{"compound": "SnSb2O7", "space_group": "#15", "method": "r²SCAN+rVV10", "volume of the unit cell (80 atoms) [Å³]": 928.0}
{"compound": "marcasite-type ruthenium diarsenide", "method": "RPBE", "cell volume V [Å³]": 104.8, "number of formula units Z": 2}
{"compound": "ordered GaSb0.5P0.5", "space_group": "#115", "method": "PBEsol", "cell volume (4 atoms) [Å³]": 96.22}
{"compound": "AgIn8GaAl6O24", "space_group": "#38", "method": "r²SCANh", "volume of the unit cell [Å³]": 886.4, "number of formula units Z": 2, "volume per atom [Å³]": 11.08}
{"compound": "Sn2TiTe6", "space_group": "#164", "method": "r²SCAN+D3(BJ)", "unit cell volume [Å³]": 277.2, "number of formula units Z": 1, "volume per atom [Å³]": 30.80}
{"compound": "bismuth sulfide (Bi2S3)", "space_group": "#159", "method": "PBEsol", "volume of the unit cell (Z = 4) [Å³]": 495.5}
{"compound": "Mg5Ga4Bi", "space_group": "#123", "method": "r2SCAN", "cell volume V [Å³]": 203.4, "number of atoms in the cell": 10}
{"compound": "NdRh3B", "space_group": "#221", "method": "r2SCAN", "unit cell volume (Z = 1) [Å³]": 75.65, "volume per atom [Å³]": 15.13}
{"compound": "NiRh2Ir", "space_group": "#99", "method": "r2SCAN", "unit cell volume [Å³]": 52.36, "number of atoms in the cell": 4}
{"compound": "CaF2", "space_group": "P63/mmc", "method": "HSE06", "unit-cell volume [Å³]": 74.90, "number of formula units Z": 2}
{"compound": "EuAuAs", "space_group": "#194", "method": "SevenNet-l3i5 (machine-learned potential)", "unit cell volume (6 atoms) [Å³]": 145.0}
{"compound": "BaCaGe2O6", "space_group": "#123", "method": "MACE-MPA-0 (machine-learned potential)", "unit cell volume (10 atoms) [Å³]": 117.3}